Simulation summary

When Ti4ZnAlN2 (space group P-6m2) is calculated with PET-OMat-S (machine-learned potential), the cell volume is 106.1 Å³ and the number of formula units Z is 1.
When Cs3BrI2 (space group No. 123) is calculated with DFT-LDA, the cell volume is 245.1 Å³ and the number of formula units Z is 1.
When TiIr (space group No. 62) is calculated with r2SCAN+rVV10, the cell volume (Z = 4) is 119.9 Å³ and the volume per atom is 14.99 Å³.
When SnO (space group Pmn21) is calculated with PBE+D3 (remark: doubtful: it relaxed to a cell whose proportions differ from the given one's by over 8%), the cell volume is 75.34 Å³, the number of formula units Z is 2 and the volume per atom is 18.83 Å³.
When YFe10Si2 (space group No. 12) is calculated with r²SCAN, the cell volume is 335.9 Å³ and the number of atoms in the cell is 26.
We ran PET-MAD-S 1.6 (machine-learned potential) on Cu2SiSe3 (space group Imm2) and found that its cell volume is 248.6 Å³, its number of formula units Z is 2 and its volume per atom is 20.72 Å³.
When cesium hafnium iodide (Cs2HfI6) (space group No. 164) is calculated with r2SCAN+rVV10, the cell volume is 385.3 Å³ and the number of atoms in the cell is 9.
We ran r²SCAN on BeTl2GeTe4 (space group No. 42) and found that its cell volume (96 atoms) is 2911 Å³.
We ran r2SCAN+U on CsMnHP3O10 (space group No. 5) and found that its cell volume is 469.1 Å³, its number of atoms in the cell is 32 and its volume per atom is 14.66 Å³.
We ran r2SCAN+rVV10 on CoFeCl4 (space group No. 74) and found that its cell volume (Z = 4) is 496.6 Å³.
When V8Pd (space group No. 139) is calculated with PET-OMAD-S (machine-learned potential), the cell volume (18 atoms) is 236.1 Å³.
We ran HSE on In3GaPSb3 (space group No. 160) and found that its cell volume (hexagonal axes, 24 atoms) is 746.5 Å³ and its volume per atom is 31.10 Å³.